Computed values

r²SCAN run on Co8Pd in I4/mmm, neutral Pd-on-Co antisite (next to 11 Co and 1 Pd), 27-atom cell finished: mean outward NN displacement Δr around the defect = 0.046 Å, largest host-atom relaxation distance = 0.061 Å
WC run on In3Al2P3As2 in Cm, monoclinic finished: harmonic average of the effective mass of holes over crystal directions = 0.168 m₀
r²SCAN run on Ga7BN8 in Cm, monoclinic, inner-shell 1s electrons of B atoms, reference: ZrB2, in space group 191 finished: core-electron binding energy (CEBE) measured from the VB top = 189.68 eV, core-electron binding energy shift (ΔCEBE) = 1.78 eV, initial-state core-level shift = 0.45 eV, core-hole screening contribution to the binding energy shift = 1.33 eV
HSE06 run on Ag2YGaSe4 in I-4, tetragonal finished: minimum optical phonon frequency ω_min at the Γ point (imaginary modes negative) = 27.74 1/cm
r2SCAN+U shifted to the HSE06 gap run on Cs2BaU2O7 in I4/mmm, tetragonal finished: long-wavelength refractive index = 1.94, ε∞ = 3.77, real refractive index (589 nm) = 1.98, zero-frequency electronic birefringence Δn(0) = 0.058, optical anisotropy Δn (589 nm) = 0.058, Abbe coefficient = 34
rev-vdW-DF2 run on simple cubic As finished: calculated bandgap energy = 0.00 eV [expt.: As (amorphous): band gap 1.18 eV (300 K)]
r²SCAN run on NdMgNi4H7 in F-43m, cubic finished: imaginary part of the dielectric constant due to interband transitions at 0.75 eV = 22, imaginary part of the dielectric constant due to interband transitions at 1.25 eV = 11, imaginary part of the dielectric constant due to interband transitions at 1.5 eV = 18, imaginary part of the dielectric constant due to interband transitions at 2 eV = 11
r2SCAN+rVV10 run on NiAs-type TiAs, without spin polarization finished: average volume per atom = 17.5 Å³ per atom
AM05 run on TiVSi in P4/nmm, tetragonal, +2% [100] uniaxial strain finished: average DOS within approximately ±0.2 eV of the Fermi level = 0.518 states/eV per atom, strain energy per atom = -0.583 meV per atom, tension-positive uniaxial stress = -0.806 GPa
r2SCAN+U+rVV10 run on CoCrF7 in P1, triclinic finished: calculated density = 3.13 g cm⁻³, ΔE vs. competing phases = 50 meV per atom
HSE06 run on ordered Ga0.5Al0.5Sb in P-4m2, tetragonal finished: calculated direct band gap = 1.27 eV
PBEsol+D3(BJ) run on MgSb4O8 in P-1, triclinic finished: harmonic average of the effective mass of holes over crystal directions = 1.506 m₀